Computed values

r2SCAN with HSE06 band edges gives Sn on In's site in Cu2InBSe4 [I-4] a zero-phonon line energy E_ZPL for capture of a hole by the defect with charge 0 of 1.14 eV, a lattice relaxation energy for hole capture by the 0 charge state of 0.28 eV, a mean phonon energy ħω for hole capture at q = 0 of 25 meV, a lower limit on the Huang–Rhys factor for hole capture by a center of charge 0 of 11.2, a classical activation energy for non-radiative capture of a hole by the defect with charge 0 of 0.66 eV and an emission peak energy for radiative hole capture in charge state 0 of 0.86 eV. r2SCAN with HSE06 band edges predicts that a H dopant on an O site in monoclinic hafnium(IV) oxide [P21/c, #14] (4e site (0.43, 0.17, 0.66)) has a zero-phonon line energy E_ZPL for capture of a hole by the defect with charge 0 of 5.03 eV, a lattice relaxation energy for hole capture by the 0 charge state of 0.89 eV, a mean phonon energy ħω for hole capture at q = 0 of 64 meV, a lower limit on the Huang–Rhys factor for hole capture by a center of charge 0 of 13.9, a classical activation energy for non-radiative capture of a hole by the defect with charge 0 of 4.83 eV and an emission peak energy for radiative hole capture in charge state 0 of 4.14 eV. r2SCAN with HSE06 band edges predicts that a La dopant on a Ca site in gittinsite (CaZrSi2O7) (remark: further charges may be stable) has a zero-phonon line energy E_ZPL for capture of a hole by the defect with charge 0 of 5.12 eV, a lattice relaxation energy for hole capture by the 0 charge state of 1.20 eV, a mean phonon energy ħω for hole capture at q = 0 of 81 meV, a lower limit on the Huang–Rhys factor for hole capture by a center of charge 0 of 14.9, a classical activation energy for non-radiative capture of a hole by the defect with charge 0 of 3.22 eV and an emission peak energy for radiative hole capture in charge state 0 of 3.93 eV. r2SCAN with HSE06 band edges predicts that a vacancy on the Al sublattice in AlGeO3 [P-31m, #162] has a zero-phonon line (ZPL) for electron capture at q = -2 of 2.07 eV, a relaxation energy for electron capture in charge state -2 of 0.87 eV, an average phonon energy ⟨ħω⟩ for electron trapping at a defect of charge -2 of 69 meV, a Huang–Rhys factor S (lower bound, electron capture, q = -2) of 12.6, a configuration-coordinate crossing-point barrier for electron capture by the -2 charge state of 0.41 eV and a vertical emission energy for radiative electron capture by the -2 state of 1.20 eV. r2SCAN with HSE06 band edges gives a native Hf interstitial in perovskite strontium hafnium sulfide (remark: further charges may be stable) a zero-phonon line energy E_ZPL for capture of a hole by the defect with charge +3 of 1.77 eV, a lattice relaxation energy for hole capture by the +3 charge state of 0.51 eV, a mean phonon energy ħω for hole capture at q = +3 of 29 meV, a lower limit on the Huang–Rhys factor for hole capture by a center of charge +3 of 17.6, a classical activation energy for non-radiative capture of a hole by the defect with charge +3 of 0.77 eV and an emission peak energy for radiative hole capture in charge state +3 of 1.26 eV. r2SCAN with HSE06 band edges gives Ga vacancy in GaAlP2 [I-42d] (remark: further charges may be stable) a zero-phonon line energy E_ZPL for capture of a hole by the defect with charge 0 of 1.52 eV, a lattice relaxation energy for hole capture by the 0 charge state of 0.42 eV, a mean phonon energy ħω for hole capture at q = 0 of 28 meV, a lower limit on the Huang–Rhys factor for hole capture by a center of charge 0 of 15.2, a classical activation energy for non-radiative capture of a hole by the defect with charge 0 of 0.71 eV and an emission peak energy for radiative hole capture in charge state 0 of 1.10 eV. r2SCAN with HSE06 band edges gives Sc on Cu's site in delafossite CuScO2 [R-3m] a zero-phonon line energy E_ZPL for capture of a hole by the defect with charge +1 of 2.13 eV, a lattice relaxation energy for hole capture by the +1 charge state of 0.57 eV, a mean phonon energy ħω for hole capture at q = +1 of 52 meV, a classical activation energy for non-radiative capture of a hole by the defect with charge +1 of 1.07 eV, an emission peak energy for radiative hole capture in charge state +1 of 1.56 eV and a spectral width of the emission at T = 300 K (h⁺ capture, initial q = +1) of 0.46 eV. r2SCAN with HSE06 band edges gives a Bi dopant on a Pb site in Pb6B10O21 [P-1, #2] (Wyckoff 2i, at 0.24 0.26 0.06 in direct coordinates) (remark: further charges may be stable) a zero-phonon line energy E_ZPL for capture of a hole by the defect with charge 0 of 3.09 eV, a lattice relaxation energy for hole capture by the 0 charge state of 1.51 eV, a mean phonon energy ħω for hole capture at q = 0 of 54 meV, a lower limit on the Huang–Rhys factor for hole capture by a center of charge 0 of 28.1, a classical activation energy for non-radiative capture of a hole by the defect with charge 0 of 0.42 eV and an emission peak energy for radiative hole capture in charge state 0 of 1.59 eV.